DFT results

HSE06 run on NaLiSeO4 in I-4 finished: unit cell volume (Z = 2) = 210.3 Å³, volume per atom = 15.02 Å³
PBEsol run on Ti3VFe4 in P4/mmm finished: cell volume (8 atoms) = 97.52 Å³
SevenNet-l3i5+D3(BJ) (machine-learned potential) run on BaPb2P2O8 in R3m finished: cell volume V (hexagonal axes, 39 atoms) = 556.2 Å³
LDA run on AgCuCoSn in F-43m finished: cell volume V = 227.2 Å³, number of atoms in the cell = 16, volume per atom = 14.20 Å³